First-principles data

NpRb<sub>4</sub>S<sub>8</sub>Y<sub>3</sub> (space group R-3m, rhombohedral)
functional: r2SCAN+rVV10
effective density of valence states at 300 K: 1.1e+20 per cm³
distance to the next valence band of its spin: 0.00 eV
distance to the valence top of the other spin: 1.77 eV

Mo3SeBr7 (space group P3m1)
functional: r2SCAN+U+rVV10
effective density of valence states at 300 K: 3.4e+20 per cm³
distance to the next valence band of its spin: 0.18 eV
distance to the valence top of the other spin: 0.66 eV

ZnNiMoO(PO4)2 (space group Pnma)
functional: r2SCAN+U
effective density of valence states at 300 K: 1.2e+20 per cm³
distance to the next valence band of its spin: 0.00 eV
distance to the valence top of the other spin: 1.53 eV

CeK<sub>2</sub>S<sub>4</sub>Sc (space group P2/m, monoclinic)
functional: r2SCAN+rVV10
effective density of valence states at 300 K: 1.2e+21 per cm³
distance to the next valence band of its spin: 1.95 eV
distance to the valence top of the other spin: 1.99 eV

Sr4ScV3O12 (space group I4/mmm)
functional: r2SCAN+U
effective density of valence states at 300 K: 1.8e+20 per cm³
distance to the next valence band of its spin: 0.04 eV
distance to the valence top of the other spin: 1.14 eV

Cl<sub>6</sub>Rb<sub>3</sub>V (space group C2/c, monoclinic)
functional: r2SCAN+U+rVV10
effective density of valence states at 300 K: 6e+20 per cm³
distance to the next valence band of its spin: 0.00 eV
distance to the valence top of the other spin: 0.84 eV

LuCm(PO<sub>4</sub>)<sub>2</sub> (space group I-4m2, tetragonal)
functional: DFT (r2SCAN)
effective density of valence states at 300 K: 6.8e+20 per cm³
distance to the next valence band of its spin: 0.00 eV
distance to the valence top of the other spin: 0.97 eV

Cs<sub>4</sub>O<sub>12</sub>Pu<sub>3</sub>Rb (space group I4/mmm, tetragonal)
functional: DFT (r2SCAN)
effective density of valence states at 300 K: 1.8e+20 per cm³
distance to the next valence band of its spin: 0.01 eV
distance to the valence top of the other spin: 0.69 eV

AgCl<sub>6</sub>LiMn<sub>2</sub> (space group R3, rhombohedral)
functional: r2SCAN+U
effective density of valence states at 300 K: 2.6e+20 per cm³
distance to the next valence band of its spin: 0.00 eV
distance to the valence top of the other spin: 0.06 eV

La3VO5(OH)3 (space group P21/m)
functional: r2SCAN+U
effective density of valence states at 300 K: 1.8e+21 per cm³
distance to the next valence band of its spin: 0.00 eV
distance to the valence top of the other spin: 1.85 eV

Cl<sub>8</sub>CsCuMn<sub>2</sub> (space group P-3, trigonal)
functional: r2SCAN+U+rVV10
effective density of valence states at 300 K: 1.3e+20 per cm³
distance to the next valence band of its spin: 0.00 eV
distance to the valence top of the other spin: 0.48 eV

CaO<sub>6</sub>PuSr<sub>2</sub> (space group P2<sub>1</sub>/c, monoclinic)
functional: DFT (r2SCAN)
effective density of valence states at 300 K: 2.5e+20 per cm³
distance to the next valence band of its spin: 0.00 eV
distance to the valence top of the other spin: 1.35 eV